Computed values

Task: estimate the r2SCAN with HSE06 band edges result for a Sn vacancy in Cd2SnSiP4 in I-4, #82 (remark: further charges may be stable).
Answer: no. of unpaired electrons for defect charge +2 0.00, no. of unpaired electrons for defect charge +1 1, no. of unpaired electrons for defect charge 0 0.00, no. of unpaired electrons for defect charge -3 1 and no. of unpaired electrons for defect charge -4 0.00

Task: estimate the r2SCAN+rVV10 with HSE06 band edges result for vanadium on the Sn site in Ag2CdSnSe3S in Cm, #8.
Answer: no. of unpaired electrons for defect charge +1 0.00 and no. of unpaired electrons for defect charge 0 1

Task: estimate the r2SCAN with HSE06 band edges result for Fe on Mg's site in MgCdSi2As4 in I-4.
Answer: no. of unpaired electrons for defect charge +1 5, no. of unpaired electrons for defect charge 0 4 and no. of unpaired electrons for defect charge -1 3

Q: What does r2SCAN with HSE06 band edges give for Mg on the La site in lanthanum fluoride selenide in P6_3/mmc, #194 (remark: further charges may be stable)?
A: The no. of unpaired electrons for defect charge 0 is 1 and the no. of unpaired electrons for defect charge -1 is 0.00.